At the DFT-r2SCAN level, Sc2Mg2Cu2AgZn in P-4m2 shows a volume of 17 Å³ per atom.
At the r²SCAN+rVV10 level, monoclinic O3SnTi in P21/m (at 300 kelvin) shows a frequency below which phonons contribute 50% of κL of 54 1/cm and a frequency below which phonons contribute 90% of κL of 311 1/cm.
At the DFT-r2SCAN level, monoclinic Ag3Ga9Sr in C2/m shows a real part of the dielectric function at 633 nm of -25 and an imaginary part of the dielectric constant at a wavelength of 633 nm of 27.
At the DFT-r2SCAN level, tetragonal FePt4Si3Y2 in P-4m2 shows a resistivity–mean free path product along the worst axis of 346 ×10⁻¹⁶ Ω m².
According to DFT-HSE06, γ-MnS in P63mc (spins 90° spiral) has a net magnetic moment μ of 0.0 Bohr magnetons per atom.
At the r²SCAN+SOC level, hexagonal Fe3MnSc2 in P63/mmc shows a mL(Sc) with spins along the c direction of -0.003 μ_B and an orbital moment μL of Sc for spins parallel to the a axis of -0.001 μ_B.
At the DFT-r2SCAN level, rhombohedral Cu2MgS8Sn3 in R-3m (at 300 kelvin) shows a third-order anharmonic force in classically sampled thermal configurations as a percent of the harmonic force of 17, a percentage contribution of four-phonon processes to the scattering of heat-carrying phonons of 17 and an off-diagonal contribution to lattice thermal conductivity in percent of 15.
According to DFT-r2SCAN, orthorhombic AsPd2 in Cmc21 has a superconducting gap Δ of 0.15 meV, a superconducting gap spread of 80 %, a λL of 85 nm, a coherence length in the superconducting state of 370 nm, an electronic specific heat coefficient γ including electron-phonon enhancement of 3.1 mJ/(K² mol of formula units) and a sum of the spin-up and spin-down DOS at the Fermi energy of 0.28 per eV per atom.
According to DFT-r2SCAN, orthorhombic Au6YZr in Pmm2 has a DOS at the Fermi level of 0.39 per eV per atom.
According to DFT-HSE06, Mg3CoO4 in Cmmm has a computed minimum direct band gap of 4.46 eV.
According to HSE06+SOC, monoclinic RhSSn in P21/c has an undoped thermopower S at room temperature with relaxation time inversely proportional to the DOS of 876 uV/K, an undoped thermopower S at 600 K with relaxation time inversely proportional to the DOS of 455 uV/K and an undoped thermopower S at 900 K with relaxation time inversely proportional to the DOS of 312 uV/K.
At the SevenNet-l3i5 (machine-learned potential) level, cubic CHf8N in Fm-3m shows a lowest Γ-point phonon frequency excluding acoustic modes (imaginary reported as negative) of 42.33 1/cm.
According to DFT-r2SCAN, tetragonal Mn3Pt12Sb in P4/mmm has a first-neighbor distance r(Mn–Pt) of 2.75 Å, a shortest Pt–Pt distance of 2.76 Å and a first-neighbor distance r(Pt–Sb) of 2.79 Å.
At the DFT-r2SCAN level, tetragonal RhSc8 in I4/mmm shows a volume-normalized absorption cross section of a small nanosphere in water (400–700 nm) of 23 μm²/μm³ and a volume-normalized absorption cross section of a small nanosphere in water (700–1350 nm) of 6.2 μm²/μm³.
According to r²SCAN+rVV10, a statistically disordered mixed crystal of Pd0.5Ni0.5Te2 in P-3m1 has a mixing energy of 5.0 meV atom⁻¹, a mixing enthalpy interaction parameter of 0.060 eV per shared site, a mass density of 7.91 g/cm^3 and a relative excess volume V^E/V_Vegard of 0.4 %.
According to DFT-r2SCAN, the (110) facet of tetragonal Mn2ZnZr3 in P4/mmm (thickness t = 6.8 Å) has a work function of 4.1 eV.